DFT results

Formula	Space group	System	Functional	Onset of the high-absorption region (α ≥ 10/μm) [eV]	Reflectance at 589 nm [%]	Index of refraction n for 589 nm light	589 nm extinction coefficient	Index of refraction n for 193 nm light	193 nm extinction coefficient	lab value
orthorhombic SnSSe	No. 26	-	rev-vdW-DF2	1.652	37.38	3.808	1.100	1.443	2.474	-
orthorhombic Bi₂TeO₆	No. 64	under 3 GPa pressure	DFT-r2SCAN	3.451	17.36	2.429	0.001	2.510	1.337	-
monoclinic CaTiP₂O₈	No. 12	(100) in-plane biaxial strain of +3.6%, no out-of-plane cell relaxation	CAM-B3LYP	7.559	5.783	1.633	0.000	1.843	0.000	-
orthorhombic LuInS₃	No. 36	-	rev-vdW-DF2	2.823	24.94	2.993	0.082	2.191	1.765	-
high-pressure clinoenstatite (MgSiO3)	C2/c	-1% biaxial strain in the (100) plane	DFT-HSE06	8.213	5.610	1.621	0.000	1.762	0.000	unstrained MgSiO3 (clinoenstatite): refractive index 1.654 (at 589 nm, single listed index)
trigonal Cd₂MgSSe₂	No. 164	-	HSE12s	3.464	23.22	2.860	0.002	1.926	2.108	-